Calculated properties

We ran PBEsol on SnC in P3m1 and found that its volume of the conventional unit cell is 446.1 Å³ and its number of atoms in the cell is 28.
When CaLaPb6 intermetallic in Fm-3m is calculated with PET-OMAD-S (machine-learned potential), the volume of the conventional unit cell (Z = 4) is 937.1 Å³.
We ran TPSS on CoAu intermetallic in P4/mmm and found that its volume of the conventional unit cell (2 atoms) is 28.69 Å³ and its volume per atom is 14.35 Å³.
When WTiRu2O8 in P2/m is calculated with PBEsol, the volume of the conventional unit cell (Z = 1) is 127.1 Å³.
We ran r2SCAN on BaZnInSn2 intermetallic in I-4m2 and found that its volume of the conventional unit cell is 291.3 Å³ and its number of formula units Z is 2.
When RuAl intermetallic in P213 is calculated with LDA, the volume of the conventional unit cell is 107.5 Å³, the number of atoms in the cell is 8 and the volume per atom is 13.43 Å³.
When Al2Si2P3Br3 in P31m is calculated with PET-OMAD-S+D3(BJ) (machine-learned potential), the volume of the conventional unit cell is 237.1 Å³ and the number of atoms in the cell is 10.
We ran HSE06 on TaNbCo3Cu intermetallic in R3m (remark: doubtful: a missing or small moment may come from starting with too little spin, or none) and found that its volume of the conventional unit cell (hexagonal axes) is 226.8 Å³, its number of atoms in the cell is 18 and its volume per atom is 12.60 Å³.
When Ge in F-43m is calculated with r2SCAN, the volume of the conventional unit cell is 1422 Å³ and the number of atoms in the cell is 60.
When rock-salt SnAs is calculated with r2SCAN, the volume of the conventional unit cell is 190.1 Å³, the number of formula units Z is 4 and the volume per atom is 23.77 Å³.
We ran MACE-MPA-0 (machine-learned potential) on zinc-blende SrO in F-43m and found that its volume of the conventional unit cell is 181.7 Å³ and its number of atoms in the cell is 8.
When Al3Ga3As2Sb4 in C222 is calculated with PET-OMat-S (machine-learned potential), the volume of the conventional unit cell (24 atoms) is 669.9 Å³.
We ran r2SCAN on MgC2 (magnesium carbide) in P42/mnm and found that its volume of the conventional unit cell (6 atoms) is 76.10 Å³.
When HfSi6C4Ge3 in R3m is calculated with MACE-MPA-0 (machine-learned potential), the volume of the conventional unit cell (hexagonal axes, Z = 3) is 623.3 Å³ and the volume per atom is 14.84 Å³.
We ran r2SCAN+U on Co2V2O7 in P21/c and found that its volume of the conventional unit cell is 515.2 Å³, its number of atoms in the cell is 44 and its volume per atom is 11.71 Å³.
When CdIrRhAl in F-43m is calculated with PBEsol, the volume of the conventional unit cell (Z = 4) is 236.5 Å³.
When KBr (potassium bromide) in Pm-3m is calculated with r2SCAN, the volume of the conventional unit cell (2 atoms) is 62.81 Å³.
We ran r2SCAN on MgAg2SiSe2S2 in Pc and found that its volume of the conventional unit cell (Z = 2) is 372.0 Å³.
We ran PET-MAD-S 1.6 (machine-learned potential) on Mg4N2HF in Imma and found that its volume of the conventional unit cell (Z = 4) is 351.4 Å³.
When SrVHO2 in P4/mmm is calculated with r2SCAN, the volume of the conventional unit cell is 56.50 Å³ and the number of atoms in the cell is 5.
We ran r2SCAN on α-BeH2 and found that its volume of the conventional unit cell is 282.6 Å³ and its number of atoms in the cell is 36.
We ran r2SCAN on Li8Pb5 intermetallic in I4/mmm and found that its volume of the conventional unit cell is 537.2 Å³ and its number of formula units Z is 2.
We ran HSE06 on Ge4SiC3 in P3m1 and found that its volume of the conventional unit cell (Z = 1) is 118.3 Å³ and its volume per atom is 14.79 Å³.
We ran rVV10 on Tl2BiP2S7 in C2/c and found that its volume of the conventional unit cell is 2507 Å³ and its number of atoms in the cell is 96.
We ran PBE on KBiRu2O6 (potassium bismuth ruthenium oxide) in P4/mmm and found that its volume of the conventional unit cell (Z = 1) is 124.6 Å³ and its volume per atom is 12.46 Å³.
We ran PBEsol on KWOsO6 (potassium tungsten osmium oxide) in P312 and found that its volume of the conventional unit cell is 139.4 Å³ and its number of formula units Z is 1.
When ZrCl2F in Cmcm is calculated with r2SCAN+D4, the volume of the conventional unit cell (Z = 4) is 384.5 Å³.
We ran HSE06 on HfWC (hafnium tungsten carbide) in P31m and found that its volume of the conventional unit cell (9 atoms) is 124.9 Å³.
When WH (tungsten hydride) in P63/mmc is calculated with MACE-MPA-0 (machine-learned potential), the volume of the conventional unit cell is 35.57 Å³ and the number of formula units Z is 2.
When Pu2Rh2In intermetallic in P4/mbm is calculated with r2SCAN, the volume of the conventional unit cell (Z = 2) is 213.6 Å³.
When B2NP in R3m is calculated with SevenNet-l3i5 (machine-learned potential) (remark: doubtful: it relaxed to a cell whose proportions differ from the given one's by over 8%), the volume of the conventional unit cell (hexagonal axes, 12 atoms) is 97.07 Å³ and the volume per atom is 8.089 Å³.
When Pt2Ni intermetallic in I4/mmm is calculated with PBEsol, the volume of the conventional unit cell is 81.39 Å³ and the number of formula units Z is 2.